Calculated properties

When BiAuPdSn in No. 156 is calculated with GGA-PBE, the unit-cell volume is 94.24 Å³ and the number of formula units Z is 1. When La₂Sc₄As₂S in No. 8 is calculated with r2SCAN+rVV10, the volume of the unit cell (18 atoms) is 429.7 Å³. When Sc₂ZnAl₃Ge₄ in No. 6 is calculated with r²SCAN, the cell volume is 190.2 Å³ and the number of formula units Z is 1. When Cs4CrTe4 in I-42m is calculated with GGA-PBEsol, the cell volume is 837.1 Å³ and the number of formula units Z is 2. When NaCd₃ in No. 225 is calculated with GGA-PBE, the volume of the unit cell (Z = 4) is 370.0 Å³. When In₈N₇P in No. 8 is calculated with GFN1-xTB (tight binding), the conventional cell volume (Z = 2) is 591.9 Å³. We ran GGA-PBEsol on CdIn₈ in No. 139 and found that its cell volume V is 445.5 Å³, its number of formula units Z is 2 and its volume per atom is 24.75 Å³. We ran r2SCAN-L on RbCdAlBr6 in P312 and found that its volume of the conventional unit cell (Z = 1) is 308.0 Å³. We ran r2SCAN+rVV10 on cubic AlN in No. 216 and found that its conventional cell volume is 83.20 Å³ and its number of atoms in the cell is 8. When MgLu2GeO6 in R3 is calculated with GGA-PBEsol, the unit cell volume (hexagonal axes, 30 atoms) is 333.0 Å³. We ran GGA-PBEsol on Ca₂PI in No. 166 and found that its unit-cell volume (hexagonal axes, 12 atoms) is 343.6 Å³ and its volume per atom is 28.63 Å³. We ran r2SCAN+rVV10 on BaSrS₂ in No. 129 and found that its unit cell volume is 240.5 Å³ and its number of atoms in the cell is 8. When MoNb₅N₆ in No. 187 is calculated with r2SCAN+SOC, the unit cell volume (12 atoms) is 126.6 Å³. We ran r2SCAN+rVV10 on La₂AcTl in No. 131 and found that its unit-cell volume (8 atoms) is 269.7 Å³. When Pb2Sn4S3Se3 in P2/m is calculated with r²SCAN, the volume of the unit cell is 319.3 Å³ and the number of formula units Z is 1. When Sc2Ni3Ru in P63/mmc is calculated with r²SCAN, the cell volume (12 atoms) is 169.0 Å³ and the volume per atom is 14.08 Å³.